Computed values

Within PBEsol, In2Si2O7 (C2/m) is found to have a shortest distance from Si to its first shell of neighbours of 1.620 Å and a longest distance from Si to its first shell of neighbours of 1.646 Å.